DFT results

Formula  Symmetry  Functional  Result
CeAu2Cl6  C2/c  r²SCAN+rVV10  Ce 5d orbital occupancy per atom 1.9; Ce 4f orbital occupancy per atom 1.0; cerium 4f band centre (filled states only, Fermi level at zero) -1.93 eV; Au 5d orbital occupancy per atom 9.6; gold 5d band centre (filled states only, Fermi level at zero) -2.43 eV; Cl 3p orbital occupancy per atom 5.3
Y5Bi3  P63/mcm  r²SCAN+rVV10  average Bader volume of Y 20.9 Å^3; average Bader volume of Bi 41.9 Å^3